- hexagonal Pt3Co [No. 187], cobalt-site iron, substituted fraction x = 1/9: hybrid DFT (HSE06) N(E) within ~0.4 eV of EF 0.510 states/eV per atom, spin polarisation in the vicinity of the Fermi level -16.86 %, net μ_spin per cell 28.96 μ_B, highest spin moment of any atom 3.691 μ_B